Calculated properties

When electron transport in SrAgAlF6 (P-31c) is calculated with HSE06 + spin-orbit coupling, the thermopower at 900 K for a doping level of 1e+18 cm⁻³ is -569 μV K⁻¹, the thermopower at 900 K for a doping level of 1e+19 cm⁻³ is -372 μV K⁻¹ and the thermopower at 900 K for a doping level of 1e+20 cm⁻³ is -187 μV K⁻¹.
When Li2PbTeO6 (R3) is calculated with r2SCAN+rVV10, the modulus of rigidity is 32 GPa and the Young's modulus E is 84 GPa.
We ran DFT-LDA on RhNi7 (Fm-3m) and found that its density of states within about 0.2 eV of the Fermi energy is 1.862 states/eV per atom, its spin polarization P close to the Fermi level is -53.95 % and its maximum site-projected spin moment is 0.741 μ_B.
When Ca6PdO8 (Fm-3m) is calculated with r²SCAN, the electronic dielectric constant is 3.83, the ionic dielectric constant is 7.20, the refraction index is 1.96, the Δn is 0.000, the sub-gap reflectivity R is 0.105 and the optical polarizability is 24.4 Å³ per formula unit.
We ran HSE on the oxygen self-interstitial in Ga2GeO5 (Cmcm) and found that its E(2-/0) - E_VBM is 2.46 eV and its E_CBM - E(2-/0) is 2.08 eV.
We ran r2SCAN+U shifted to the HSE06 gap on MnTiO4 (P21/c) and found that its RI at 589 nm (along b) is 2.76, its refractive index for 589 nm light polarised at an angle of 28° to the a-axis is 2.76 and its refractive index at 589 nm at 52° to the c axis is 2.93.
We ran r²SCAN on BaLaMnN4 (P21/m) and found that its shortest Mn–N bond length is 1.67 Å, its shortest La–N bond length is 2.49 Å and its shortest Ba–N bond length is 2.76 Å.
We ran HSE on TiRuO4 (C2/m) and found that its maximum site-projected spin moment is 1.488 μ_B.